When Pd₂PtAu [No. 166] is calculated with r²SCAN, the Curie point temperature is 155 K, the mean-field ordering temperature is 211 K, the Curie–Weiss temperature is 210 K and the energy width of the spin-wave spectrum is 516 meV.

When a tetragonal Mn₂Au(001)/cubic RuGe(100) Schottky contact is calculated with r²SCAN+rVV10 with HSE06 band edges (remark: this method failed a lab check: a barrier's change between two metals on one substrate), the φBn is 0.328 eV and the φBp is 0.221 eV.

We ran r²SCAN on YCo₂Ge₂ [No. 139] ((001) in-plane biaxial strain of -1.5%) and found that its lowest optical-branch frequency at the BZ center (negative for an imaginary mode) is 147.2 cm-1.

We ran r²SCAN on MoO3 [Pnma] and found that its energy above the hull (EAH) is 0.0 meV per atom, its cohesive energy of the solid is 5.61 eV/atom and its crystallographic density Dx is 4.33 g/cm3. As measured, it has a cohesive energy of 5.5367 eV per atom (rhombic, 0 K) and a density of 4.7 g/cm³ (rhombic).

When Ca₃Zn [No. 187] is calculated with GGA-PBEsol, the in-plane ρ0 × λ (⊥ c) is 24.34 10⁻¹⁶ Ω m², the ρλ product along [001] is 15.38 10⁻¹⁶ Ω m², the Poisson's ratio from the Hill-averaged bulk and shear moduli is 0.343, the longitudinal wave speed cL in a polycrystal is 3.654 km/s, the speed of sound (shear waves, polycrystal) is 1.786 km/s and the elastic Debye temperature θD is 184.2 K.

When TiWRu₄Al₂ [No. 123] is calculated with PET-OMAD-S (machine-learned potential), the lowest optical-branch frequency at the BZ center (negative for an imaginary mode) is 138.6 cm-1.

When Th₅GeSb₄ [No. 87] is calculated with r²SCAN+rVV10, the ratio of absorption cross-section to particle volume for a small sphere suspended in water at wavelengths of 400 to 700 nm is 9.7 μm²/μm³ and the ratio of absorption cross-section to particle volume for a small sphere suspended in water at wavelengths of 700 to 1350 nm is 13 μm²/μm³.

We ran r²SCAN with spin–orbit coupling on negative charge carriers (e⁻) in SrTeS₂ [No. 15] (remark: The undoped crystal's own electrons and holes change the coefficient by 10 μV/K or more up to 10¹⁸ per cm³ at 900 K, and the second set's often at heavier doping and lower temperature too. Those values hang on the gap, and on giving electrons and holes the same relaxation time. r2SCAN usually makes a gap too narrow. HSE06 gives these bands a gap of 1.45 eV) and found that its (PF/τ)_max (300 K) is 12 ×10¹⁰ W/(m K² s), its (PF/τ)_max (600 K) is 42 ×10¹⁰ W/(m K² s) and its (PF/τ)_max (900 K) is 80 ×10¹⁰ W/(m K² s).

We ran r²SCAN on 10H-SiC [P3m1] and found that its theoretical energy band gap is 2.37 eV. Measurements on SiC (phase not stated) find a band gap of 2.3 eV (298 K, one of two polymorphs).

We ran r²SCAN on Na₂LiAlH₆ [No. 148] and found that its mean Na Bader volume is 8.9 Å3, its mean Li Bader volume is 3.5 Å3, its mean Al Bader volume is 4.5 Å3 and its mean H Bader volume is 11.9 Å3.

We ran r²SCAN with spin–orbit coupling on La₇Ta₃W₄O₃₀ [No. 2] and found that its valence-band spin-splitting energy is 0.00 meV, its valence-band spin-splitting coefficient α is 0.00 eV Å, its conduction-band spin splitting Δc is 0.00 meV and its spin-splitting parameter α of the conduction band is 0.00 eV Å.

When negative charge carriers (e⁻) in BaAgSeF [No. 129] is calculated with r²SCAN with spin–orbit coupling, the Seebeck coefficient S at T = 300 K and doping concentration 1e+18 cm⁻³ is -357 μV K⁻¹, the Seebeck coefficient S at T = 300 K and doping concentration 1e+19 cm⁻³ is -172 μV K⁻¹ and the Seebeck coefficient S at T = 300 K and doping concentration 1e+20 cm⁻³ is -51 μV K⁻¹.

When La₂InSn₅ [No. 55] is calculated with r²SCAN, the ρλ product along the least favorable axis is 15.4 ×10⁻¹⁶ Ω m².

When tetragonal Sn(100)/tetragonal GeO₂(110) is calculated with r²SCAN+rVV10, the closest atomic contact across the interface is 2.15 Å and the interfacial dipole energy is -2.01 eV.

We ran r²SCAN with spin–orbit coupling on positive charge carriers (holes) in Sr₂ScGaO₅ [No. 46] and found that its Seebeck coefficient S at T = 900 K and doping concentration 1e+18 cm⁻³ is 729 μV K⁻¹, its Seebeck coefficient S at T = 900 K and doping concentration 1e+19 cm⁻³ is 531 μV K⁻¹, its Seebeck coefficient S at T = 900 K and doping concentration 1e+20 cm⁻³ is 335 μV K⁻¹ and its Seebeck coefficient S at T = 900 K and doping concentration 1e+21 cm⁻³ is 155 μV K⁻¹.

When the junction between InP and In₀.₅₆₂₅Al₀.₄₃₇₅As₀.₅₆₂₅P₀.₄₃₇₅ (substrate: InP(001)) is calculated with HSE06 with spin–orbit coupling, the CBM of In₀.₅₆₂₅Al₀.₄₃₇₅As₀.₅₆₂₅P₀.₄₃₇₅ relative to InP is 0.322 eV, the VBM of InP relative to In₀.₅₆₂₅Al₀.₄₃₇₅As₀.₅₆₂₅P₀.₄₃₇₅ is -0.091 eV, the theoretical energy gap of InP is 1.384 eV and the theoretical energy gap of In₀.₅₆₂₅Al₀.₄₃₇₅As₀.₅₆₂₅P₀.₄₃₇₅ is 1.614 eV.